Task: estimate the r²SCAN result for a neutral cobalt vacancy (V_Co) in L21 Co2FeSi (Co-rich limit).
Answer: unrelaxed defect formation energy 1.42 eV and net magnetic moment change Δμ -2.7 μ_B

Q: What does r²SCAN give for a neutral yttrium vacancy (V_Y) in YPdIn in P-62m (Y-rich limit)?
A: The unrelaxed defect formation energy is 3.51 eV and the net magnetic moment change Δμ is 0.0 μ_B.

Q: What does r²SCAN give for a neutral tantalum vacancy (V_Ta) in η-Ta2N3 (Wyckoff position 4c at (0.02, 0.25, 0.19), Ta-rich limit) (remark: Another defect let the crystal relax to a form that is 3 meV per atom lower, so the crystal may be unstable, though in a metal so small a gain may come from the sampling of k-points)?
A: The unrelaxed defect formation energy is 7.14 eV and the net magnetic moment change Δμ is 0.0 μ_B.

Task: estimate the r²SCAN result for a neutral iron vacancy (V_Fe) in MnFe4B2P in I4/mcm (Fe-rich limit).
Answer: unrelaxed defect formation energy 1.57 eV and net magnetic moment change Δμ -3.4 μ_B

Task: estimate the r²SCAN result for a neutral iron vacancy (V_Fe) in Fe7Co in Im-3m (6b position, fractional coordinates (0, 0.5, 0.5), iron-rich conditions).
Answer: unrelaxed defect formation energy 2.43 eV and net magnetic moment change Δμ -1.4 μ_B

Q: What does r²SCAN give for a neutral Y vacancy in YGe3 in Cmcm (Y-rich)?
A: The unrelaxed defect formation energy is 4.51 eV.

Q: What does r²SCAN give for a neutral nitrogen vacancy (V_N) in InAl2N3 in Cmc2_1 (under N-rich growth conditions, 4a site at x = 0, y = 0.2, z = 0.58)?
A: The unrelaxed defect formation energy is 4.08 eV.

Q: What does r²SCAN give for a neutral aluminum vacancy (V_Al) in L12 LuAl3 in Pm-3m (Al-rich limit)?
A: The unrelaxed defect formation energy is 1.56 eV.

Q: What does r²SCAN give for a neutral aluminum vacancy (V_Al) in triclinic Mn4Al11 (Wyckoff position 2i (0.07, 0.84, 0.32), Al-rich limit)?
A: The unrelaxed defect formation energy is 1.64 eV and the net magnetic moment change Δμ is -1.5 μ_B.

Task: estimate the r²SCAN result for a neutral Ag vacancy in Ag4P2S7 in C2/c (site 8f at 0.04 0.22 0.05, Ag-rich).
Answer: unrelaxed defect formation energy 1.07 eV and net magnetic moment change Δμ 1 μ_B

Q: What does r²SCAN give for a neutral cadmium vacancy (V_Cd) in monteponite (CdO) (Cd-rich limit)?
A: The unrelaxed defect formation energy is 5.42 eV.

Q: What does r²SCAN give for a neutral lanthanum vacancy (V_La) in LaTiGe in P4/nmm (La-rich limit)?
A: The unrelaxed defect formation energy is 3.02 eV and the net magnetic moment change Δμ is 1.8 μ_B.

Task: estimate the r²SCAN result for a neutral tellurium vacancy (V_Te) in Rb2W3O9(TeO3) in P31c (Te-rich limit).
Answer: unrelaxed defect formation energy 9.97 eV and net magnetic moment change Δμ 2 μ_B

Task: estimate the r²SCAN result for a neutral Ni vacancy in Ni2W(CN)8 in I4/mcm (Ni-rich).
Answer: unrelaxed defect formation energy 5.70 eV and net magnetic moment change Δμ 2 μ_B

Task: estimate the r²SCAN result for a neutral tin vacancy (V_Sn) in Cu3Sn in Cmcm (Wyckoff position 4c at (0, 0.92, 0.25), Sn-rich limit) (remark: ends as Cu on Sn's site beside a vacancy of Cu).
Answer: unrelaxed defect formation energy 1.76 eV and net magnetic moment change Δμ 0.0 μ_B

Q: What does r²SCAN+rVV10 give for a neutral bismuth vacancy (V_Bi) in Sr2Bi2O2Te3 in C2/m (Bi-rich limit)?
A: The unrelaxed defect formation energy is 4.11 eV.

Q: What does r²SCAN give for a neutral oxygen vacancy (V_O) in gamma-Sr3WO6 (under O-rich growth conditions, 4a site at x = 0.34, y = 0.24, z = 0.17)?
A: The unrelaxed defect formation energy is 6.26 eV and the net magnetic moment change Δμ is 0.0 μ_B.

Task: estimate the r²SCAN result for a neutral P vacancy in Cu2UO2(PO4)2 in C2/m (P-rich).
Answer: unrelaxed defect formation energy 16.09 eV and net magnetic moment change Δμ 1 μ_B

Q: What does r²SCAN give for a neutral titanium vacancy (V_Ti) in ScTiFe4 in F-43m (Ti-rich limit)?
A: The unrelaxed defect formation energy is 4.40 eV and the net magnetic moment change Δμ is 1.2 μ_B.

Task: estimate the r²SCAN result for a neutral O vacancy in β-Li3TaO4 in C2/c (site 8f at 0.17 0.38 0.86, O-rich).
Answer: unrelaxed defect formation energy 6.73 eV and net magnetic moment change Δμ 0.0 μ_B

Q: What does r²SCAN give for a neutral zinc vacancy (V_Zn) in Cu2ZnO4 in Fd-3m (Zn-rich limit)?
A: The unrelaxed defect formation energy is 6.14 eV and the net magnetic moment change Δμ is -2 μ_B.

Task: estimate the r²SCAN+rVV10 result for a neutral germanium vacancy (V_Ge) in Ge8Te7Se in R3m (9b position, fractional coordinates (0.16, 0.84, 0.83), germanium-rich conditions).
Answer: unrelaxed defect formation energy 0.41 eV and net magnetic moment change Δμ 0.0 μ_B

Q: What does r²SCAN give for a neutral Ga vacancy in FeGa5 in I4/mcm (site 16l at 0.15 0.65 0.15, Ga-rich)?
A: The unrelaxed defect formation energy is 1.03 eV and the net magnetic moment change Δμ is -0.4 μ_B.

Q: What does r²SCAN give for a neutral C vacancy in Ti10Ga6C in P-31m (C-rich)?
A: The unrelaxed defect formation energy is 2.61 eV and the net magnetic moment change Δμ is 0.0 μ_B.

Task: estimate the r²SCAN result for a neutral niobium vacancy (V_Nb) in HfNbO4 in P2_1/c (Nb-rich limit).
Answer: unrelaxed defect formation energy 7.13 eV

Task: estimate the r²SCAN result for a neutral antimony vacancy (V_Sb) in famatinite-type Cu3SbSe4 (Sb-rich limit).
Answer: unrelaxed defect formation energy 2.43 eV